Calculated properties

| crystal | space group | theory | result |
|---|---|---|---|
| half-Heusler ErNiSb | F-43m | PET-OMat-S (machine-learned potential) | volume of the unit cell 251.1 Å³; number of formula units Z 4; volume per atom 20.92 Å³ |
| Mg2VO3 | Cm | r2SCAN+U | unit cell volume 573.6 Å³; number of formula units Z 10 |
| Ag6Cu | R-3m | PBEsol | volume of the unit cell (hexagonal axes) 335.4 Å³; number of formula units Z 3; volume per atom 15.97 Å³ |
| GeO<sub>2</sub> (germanium dioxide) | Ima2 | PET-OMat-S (machine-learned potential) | volume of the unit cell (24 atoms) 479.6 Å³ |
| CaAu<sub>2</sub>Sb | Pmmm | r2SCAN | unit-cell volume (4 atoms) 93.20 Å³ |
| AgCuBr<sub>6</sub> | P312 | HSE06 | volume of the unit cell (Z = 1) 206.8 Å³ |
| InAl<sub>3</sub>As<sub>2</sub>P<sub>2</sub> | P3m1 | PBEsol | unit cell volume 182.6 Å³; number of atoms in the cell 8; volume per atom 22.82 Å³ |
| ZrWNb2 | Fm-3m | LDA | volume of the conventional unit cell (Z = 4) 275.7 Å³ |
| MgZnPb<sub>2</sub>As<sub>4</sub> | I-4 | r2SCAN+rVV10 | unit-cell volume 440.6 Å³; number of formula units Z 2 |
| Zr<sub>2</sub>CN | Pnnm | LDA | volume of the conventional unit cell 96.73 Å³; number of formula units Z 2 |
| ZnCd3S2Se2 | Cm | vdW-DF2 | unit-cell volume 454.3 Å³; number of atoms in the cell 16 |
| ZrRuTe | F-43m | PET-MAD-S 1.6 (machine-learned potential) | volume of the conventional unit cell 249.7 Å³; number of formula units Z 4; volume per atom 20.81 Å³ |
| K2ThPbSeS3 | Pm | PBEsol | volume of the unit cell 228.5 Å³; number of atoms in the cell 8 |
| Nb<sub>2</sub>C (diniobium carbide) | P-3m1 | PBE | unit cell volume 42.92 Å³; number of formula units Z 1 |
| Hg<sub>2</sub>STe | R3m | SevenNet-0 (machine-learned potential) | conventional cell volume (hexagonal axes) 383.9 Å³; number of atoms in the cell 12 |
| LaAgPt<sub>2</sub>Al<sub>2</sub> | Cccm | HSE06 | unit cell volume 452.1 Å³; number of formula units Z 4; volume per atom 18.84 Å³ |
| Ca<sub>3</sub>RhGa<sub>3</sub> | C2/m | r2SCAN | unit cell volume (28 atoms) 654.1 Å³ |
| C<sub>2</sub>N<sub>2</sub>S<sub>2</sub>Se | Pnma | r2SCAN+D3(BJ) | conventional cell volume 537.8 Å³; number of atoms in the cell 28 |
| YAlSi | I4<sub>1</sub>md | PET-MAD-S 1.6 (machine-learned potential) | unit cell volume 245.8 Å³; number of atoms in the cell 12 |
| Ti<sub>8</sub>Bi<sub>9</sub> | P4/nmm | r2SCAN | volume of the unit cell 787.1 Å³; number of formula units Z 2 |
| SnCSi | Imm2 | CHGNet 0.3.0 (machine-learned potential) | cell volume (Z = 4) 207.5 Å³; volume per atom 17.29 Å³ |
| CsMgNbO<sub>4</sub> | F-43m | r2SCAN | unit cell volume 655.2 Å³; number of atoms in the cell 28 |
| Cr(SO<sub>4</sub>)F | C2/c | r2SCAN+U | unit cell volume 330.7 Å³; number of formula units Z 4 |
| ScNi | Pm-3m | r2SCAN+rVV10 | unit cell volume (Z = 1) 30.84 Å³ |
| Mg<sub>5</sub>Ta<sub>3</sub>N<sub>8</sub> | R-3m | r2SCAN | cell volume V (hexagonal axes, 48 atoms) 497.3 Å³; volume per atom 10.36 Å³ |
| ZrPd | Cmcm | r2SCAN | volume of the unit cell 152.3 Å³; number of atoms in the cell 8 |
| HfTiN2Cl2 | P21/m | PBE+D3(BJ) | unit cell volume 215.2 Å³; number of formula units Z 2; volume per atom 17.94 Å³ |
| CoNiPt2Se8 | P1 | r2SCAN+rVV10 | unit cell volume 464.0 Å³; number of formula units Z 2 |
| LiMg<sub>2</sub>Zn | Fm-3m | PBE | conventional cell volume (Z = 4) 291.4 Å³ |
| PuSn2 | P6/mmm | r2SCAN | conventional cell volume (3 atoms) 78.82 Å³ |
| Zn2SSe | R3m | PBE | unit cell volume (hexagonal axes, 12 atoms) 261.9 Å³ |
| Ti<sub>3</sub>O<sub>3</sub>(AsO<sub>4</sub>)<sub>2</sub> | C2/c | HSE06 | unit cell volume (64 atoms) 1121 Å³ |